ZrNi4Rh (space group F-43m)
functional: r2SCAN
interband imaginary permittivity ε″ at 0.5 eV: 91
interband imaginary permittivity ε″ at 0.75 eV: 91
interband imaginary permittivity ε″ at 1 eV: 65
interband imaginary permittivity ε″ at 1.25 eV: 45
interband imaginary permittivity ε″ at 1.5 eV: 34
interband imaginary permittivity ε″ at 2 eV: 24